Simulation summary

revTPSS predicts that alpha-Fe₂O₃ [R3̄c] (remark: in its own antiferromagnetic order) has a total magnetic moment of 0.00 μB per formula unit.